Computed values

With r²SCAN, we obtain for Al3OsU2 [P63/mmc, #194] a saturation magnetization of 0.59 T and a spin polarisation at the Fermi level of 73 %.
Calculations on CoTiP [Pnma, #62] with r²SCAN yield a DOS-weighted average phonon frequency ω_av of 287 1/cm, a Θ_D from the first moment of the phonon DOS of 550 K, a largest gap in the phonon spectrum of 68 1/cm, a zero-point energy of 53.3 meV/atom and a gravimetric heat capacity at constant volume (298 K) of 0.459 J/(g K).
With r²SCAN, we obtain for the Mössbauer signal from 121Sb nuclei in Ni2NdSb2 [P4/nmm, #129] an average Mössbauer isomer shift (IS) referenced to InSb of 1.30 mm/s.
Calculations on GaCr3N [P-4m2, #115] with r²SCAN yield a density of 6.35 g/cm^3, a formation energy ΔE_cp relative to the most competing phases of 45 meV/atom, a cohesive energy of 3.97 eV atom⁻¹ and a DOS at the Fermi level of 0.48 per eV per atom.
With r²SCAN, we obtain for IrSe2 [Pnma, #62] a 400–700 nm absorption cross section per volume of a sphere in water in the small-particle limit of 11 μm²/μm³ and a 700–1350 nm absorption cross section per volume of a sphere in water in the small-particle limit of 3.1 μm²/μm³.
With optB88-vdW, we obtain for ZnAg2SiSTe3 [Cm, #8] a calculated band-gap energy of 0.0 eV.
With r²SCAN, we obtain for GdIrGe2 [Immm] an avg. Bader charge (Gd) of 1.62 e, an avg. Bader charge (Ir) of -1.34 e and an avg. Bader charge (Ge) of -0.14 e.
With r²SCAN, we obtain for Nb2LaO6 [C2/m, #12] a volume of 14 A^3/atom.
Calculations on Co4ScGe6 [I-42m, #121] with r²SCAN yield a reflectance at 450 nm of 49 %, a reflectance at 550 nm of 51 %, a reflectance at 633 nm of 48 % and a reflectance at 650 nm of 48 %.
Calculations on Ca5Ge2P6 [Pbam, #55] (for T = 600 K) with r²SCAN yield a phonon thermal conductivity (κ_ph) of 1.8 W/m·K, a lattice contribution to thermal conductivity in the isotopically pure limit of 1.8 W/m·K, a phonon thermal conductivity κ_ph in grains of size 100 nm of 1.6 W/m·K, a lattice thermal diffusivity α_L of 0.99 mm²/s, a heat capacity at constant volume (C_v) of 1.81 MJ/(m³ K) and a specific-heat-weighted anharmonic phonon linewidth in percent of frequency of 3.4.
With r2SCAN+rVV10, we obtain for LiTlHPO3 [C2] a calculated monolayer band gap of 4.63 eV, a calculated E_g,dir (monolayer) of 5.24 eV and a calculated monolayer band gap with spin-orbit coupling of 4.46 eV.
Calculations on AlB2-type UB2 with r²SCAN yield a density of 12.90 g/cm^3, a formation energy ΔE_cp relative to the most competing phases of -128 meV/atom, a cohesive energy of 6.55 eV atom⁻¹ and a DOS at the Fermi level of 0.66 per eV per atom. In the lab, UB2 (P6/mmm) shows a density of 12.7 g/cm³ (hexagonal) and a cohesive energy of 430.3 kcal/mol (derived from formation enthalpy at 298 K).